Computed values

formula & space group & system & theory & remark & lowest stable charge state [e] \\
\hline
β-Ga$_2$O$_3$ & - & magnesium-on-gallium substitution adjacent to a sulfur-on-oxygen substitution & DFT-HSE06 & shallow levels aren't counted & -1 \\
α-Al2O3 & R-3c & Mg on Al's site next to a vacancy of Al & DFT-HSE06 & Mg_Al–v_Al(-4) may not be converged; Mg_Al–v_Al can rearrange into a lower defect; shallow levels aren't counted & -4 \\
rutile TiO$_2$ & - & oxygen–titanium divacancy & DFT-HSE06 & sensitive to the host's soft mode; shallow levels aren't counted & -2 \\
monoclinic ZrO$_2$ & #14 & aluminum-on-zirconium substitution adjacent to a nitrogen-on-oxygen substitution & DFT-HSE06 & shallow levels aren't counted & -2 \\